{"compound": "YMg₂Ag₄Zn", "space_group": "R3̄m", "method": "r2SCAN meta-GGA", "conventional cell volume (hexagonal axes) [Å³]": 463.7, "number of atoms in the cell": 24}
{"compound": "Ga₂AlNAs₂", "space_group": "P3m1", "method": "DFT-LDA", "cell volume V [Å³]": 107.9, "number of formula units Z": 1}
{"compound": "dimanganese phosphide (Mn₂P)", "space_group": "P4/nmm", "method": "MS-B86bl", "remark": "not the ground state; doubtful", "unit-cell volume [Å³]": 73.39, "number of formula units Z": 2, "volume per atom [Å³]": 12.23}
{"compound": "YCoTiI₇", "space_group": "P1̄", "method": "r2SCAN+U+rVV10", "conventional cell volume [Å³]": 756.8, "number of formula units Z": 2, "volume per atom [Å³]": 37.84}